{"formula": "titanium disulfide", "sg": "R-3m", "case": "negative charge carriers (e⁻)", "xc": "HSE06 + spin-orbit coupling", "(S²σ/τ)_max at T = 300 K [×10¹⁰ W/(m K² s)]": 21, "(S²σ/τ)_max at T = 600 K [×10¹⁰ W/(m K² s)]": 62, "(S²σ/τ)_max at T = 900 K [×10¹⁰ W/(m K² s)]": 100}
{"formula": "Mg2ZnO3", "sg": "Cmc2_1", "case": "hole transport", "xc": "HSE06 + spin-orbit coupling", "(S²σ/τ)_max at T = 300 K [×10¹⁰ W/(m K² s)]": 9.9, "(S²σ/τ)_max at T = 600 K [×10¹⁰ W/(m K² s)]": 27, "(S²σ/τ)_max at T = 900 K [×10¹⁰ W/(m K² s)]": 34}
{"formula": "Ge2P2S6", "sg": "Pc", "case": "negative charge carriers (e⁻)", "xc": "HSE06 + spin-orbit coupling", "(S²σ/τ)_max at T = 300 K [×10¹⁰ W/(m K² s)]": 7.6, "(S²σ/τ)_max at T = 600 K [×10¹⁰ W/(m K² s)]": 16, "(S²σ/τ)_max at T = 900 K [×10¹⁰ W/(m K² s)]": 21}